We ran r²SCAN+rVV10 shifted to the HSE06 gap on C$_7$H$_7$Br [P2$_1$, No. 4] and found that its refractive index (589 nm, nearly ⊥ bc plane) is 1.75, its refractive index (589 nm, 3° from c) is 1.87 and its refractive index at 589 nm for light polarized along b is 1.98.

We ran r²SCAN+U+rVV10 shifted to the HSE06 gap on FeTlCl$_3$ [C2/m, No. 12] and found that its RI at 589 nm (vibration direction 34° from a) is 1.91, its refractive index at 589 nm for light polarized along b is 1.95 and its refractive index (589 nm, 33° from c) is 1.96.

When Np$_3$ScCs$_4$S$_8$ [R$\bar{3}$m, No. 166] is calculated with r²SCAN+rVV10 shifted to the HSE06 gap, the n(E ⊥ c) at 589 nm is 2.84 and the real part of the refractive index for E ∥ c at 589 nm is 2.29.

When Ga$_2$FeS$_4$ [P$\bar{3}$m1, No. 164] is calculated with r²SCAN+rVV10 shifted to the HSE06 gap, the n(E ⊥ c) at 589 nm is 2.07 and the real part of the refractive index for E ∥ c at 589 nm is 2.74.